First-principles data

Ga4AlSb5 in #119 | PBE | volume of the conventional unit cell 602.0 Å³ | number of formula units Z 2
GeSi3O8 in #81 | PBEsol | volume of the unit cell 182.6 Å³ | number of formula units Z 1 | volume per atom 15.22 Å³
BaIrB in #194 | r2SCAN | unit cell volume (Z = 2) 120.2 Å³
Hf2ZrCN2 in Imm2 | PBEsol | unit cell volume 141.6 Å³ | number of atoms in the cell 12 | volume per atom 11.80 Å³
Pd3Zn in #139 | r2SCAN-L | cell volume V (Z = 2) 119.1 Å³
CrVO4 (chromium vanadate) in #12 | PBEsol | unit cell volume (Z = 4) 264.2 Å³ | volume per atom 11.01 Å³
Ti2Ag in #139 | HSEsol | conventional cell volume (Z = 2) 99.54 Å³
LuMgAg in P-62m | r2SCAN | unit cell volume 200.3 Å³ | number of atoms in the cell 9 | volume per atom 22.26 Å³
TaNbCN in R3m | PBE | volume of the conventional unit cell (hexagonal axes, Z = 3) 134.0 Å³
Al2SbSe4 in #126 | r2SCAN+rVV10 | volume of the unit cell (28 atoms) 738.4 Å³
Bi2WO6 in Pca21 | r2SCAN+D3 | volume of the conventional unit cell 487.4 Å³ | number of formula units Z 4 | volume per atom 13.54 Å³
Cs4AuCuAs2 in C2/m | r2SCAN | unit cell volume (16 atoms) 573.6 Å³
CaMg4Au in #51 | r2SCAN | unit-cell volume (Z = 2) 287.4 Å³
LaIr2SiAs in #107 | MS-PBEl | cell volume 177.3 Å³ | number of atoms in the cell 10 | volume per atom 17.73 Å³
BiSbTe5 in #8 | r2SCAN+D3(BJ) | cell volume V (14 atoms) 527.3 Å³
CoNb2N3 in #193 | r2SCAN | unit cell volume (Z = 4) 244.8 Å³ | volume per atom 10.20 Å³
La2RuC4 in Ibam | r2SCAN | volume of the unit cell (Z = 4) 443.2 Å³
Sr3PdAs4 in #71 | HSE06 | volume of the conventional unit cell 436.4 Å³ | number of formula units Z 2
BiBr3 (bismuth bromide) in #12 | vdW-DF2 | unit-cell volume (16 atoms) 624.2 Å³
ordered SrHf0.5Ti0.5O3 in #225 | PBEsol | unit cell volume (40 atoms) 509.6 Å³
ordered Cu2Ge0.5Si0.5O4 in #156 | SevenNet-l3i5 (machine-learned potential) | volume of the unit cell 153.8 Å³ | number of atoms in the cell 14
Ba2AgAuP2 in P-6m2 | PET-OMat-S (machine-learned potential) | unit cell volume 159.0 Å³ | number of atoms in the cell 6 | volume per atom 26.50 Å³
AuCuIn2Se2Te2 in #5 | PBEsol | unit cell volume 451.5 Å³ | number of atoms in the cell 16 | volume per atom 28.22 Å³
Y2ScSi2 in #127 | r2SCAN | cell volume 223.1 Å³ | number of atoms in the cell 10
AuCuIn2Te4 in #121 | optB88-vdW | cell volume (16 atoms) 532.7 Å³
Li2PbF6 (lithium hexafluoroplumbate) in #162 | TM | volume of the unit cell 100.1 Å³ | number of formula units Z 1
LiZn2AlSe4 in #121 | HSE06 | unit cell volume (Z = 2) 369.0 Å³ | volume per atom 23.06 Å³
SrPbHfTiO6 in #47 | PBE | unit cell volume 132.9 Å³ | number of atoms in the cell 10
cubic hafnium(IV) nitride | r2SCAN | cell volume V (28 atoms) 301.8 Å³ | volume per atom 10.78 Å³
GaAl2P2As in #156 | GFN1-xTB (tight binding) | conventional cell volume (6 atoms) 131.3 Å³
ordered Al0.5Ga0.5NbO4 in #8 | PBEsol | volume of the unit cell (24 atoms) 290.5 Å³
Ti2Nb8Mo in #12 | r2SCAN | volume of the conventional unit cell (22 atoms) 386.8 Å³